Calculated properties

orthorhombic CaPd₅In₇ in Imm2; r2SCAN meta-GGA; absorption of a small sphere in water (400 to 700 nm) 20 μm²/μm³; absorption of a small sphere in water (700 to 1350 nm) 4.1 μm²/μm³
Ta4GeC2S in P-6m2; r2SCAN meta-GGA; electrons per atom (filled shells, C 2p) 3.3; band centre from the Fermi level (filled shells, C 2p) -5.51 eV; electrons per atom (filled shells, S 3p) 4.5; band centre from the Fermi level (filled shells, S 3p) -6.48 eV